Calculated properties

Calculations on the SrC₂-II (111̄) surface (terminated by Sr over C, from the bulk band edges) with DFT-r2SCAN yield an E_vac − E_CBM of 1.29 eV.
With DFT (LDA), we obtain for a freestanding sheet of In₃Ga₃STe₅ [Cm] (layer number N = 1) (remark: doubtful) an E_vac − E_CBM of 4.23 eV.
With r2SCAN+rVV10, we obtain for the (001) surface of LaOI [P4/nmm] (ending in I over La, from the bulk band edges) an E_vac − E_CBM of 3.04 eV.
Calculations on the PrSc₃(BO₃)₄ (111̄) surface [C2/c] (terminated by O over 2 O, from the bulk band edges) with DFT-r2SCAN (remark: 4f levels left out) yield an E_vac − E_CBM of 1.97 eV.
With DFT-HSE06, we obtain for the Mg₃HgS₄ (110) surface [P4̄3m] (terminated by Mg₂S₂ over MgHgS₂, from the bulk band edges) an E_vac − E_CBM of 3.84 eV.
With DFT-HSE06, we obtain for the Y₂LuScO₆ (010) surface [P2₁/c] (5.5 Å thick layer) an E_vac − E_CBM of 2.06 eV.
With DFT-r2SCAN, we obtain for the Ba₂CaSi₂O₆ (0001) surface [R3̄m] (terminated by Si over Ba, from the bulk band edges) an E_vac − E_CBM of 1.51 eV.
Calculations on the ZnBeTe₂ (100) surface [Pmn2₁] (terminated by ZnBeTe₂ over ZnBeTe₂, from the bulk band edges) with DFT-HSE06 yield an E_vac − E_CBM of 2.80 eV.
With DFT-r2SCAN, we obtain for the (10-11) surface of Rb5InPb8 [R-3m] (ending in half a plane of Rb over Rb and Pb, from the bulk band edges) an E_vac − E_CBM of 2.10 eV.
Calculations on the (010) surface of NiWO4 [P21/c] (7.0 Å film) with DFT-HSE06 yield an E_vac − E_CBM of 5.55 eV.
With r2SCAN+rVV10, we obtain for the ZrSe₂S (100) surface [P2₁/m] (terminated by Se over Zr, from the bulk band edges) an E_vac − E_CBM of 4.71 eV.
Calculations on a (111)-oriented surface of K₂(H₆TeO₆)(SeO₄) [C2/c] (terminated by KH₂ over K, from the bulk band edges) with DFT-HSE06 yield an E_vac − E_CBM of 1.87 eV.
With DFT-r2SCAN, we obtain for the KHoP₄O₁₂ (110) surface [C2/c] (terminated by O over Ho, from the bulk band edges) (remark: 4f levels left out) an E_vac − E_CBM of 1.08 eV.
With DFT-r2SCAN, we obtain for the K₂MoO₃S (100) surface [C2/m] (terminated by K over O, from the bulk band edges) an E_vac − E_CBM of 0.99 eV.
With DFT-HSE06, we obtain for the Ir₃Si₇ (110) surface [Im3̄m] (terminated by IrSi over Si, from the bulk band edges) an E_vac − E_CBM of 4.18 eV.
With DFT-r2SCAN, we obtain for the KMgP (101) surface [P4/nmm] (terminated by K over Mg, from the bulk band edges) an E_vac − E_CBM of 0.51 eV.